Computed values

Compound  Space group  Method  r2SCAN electron mean free path at 300 K, including any spin-orbit correction [nm]  Phonon contribution to the electrical resistivity at 300 K [μΩ cm]
LaNiC2  Amm2  phonons alone in r2SCAN, at 300 K  2.4  78.71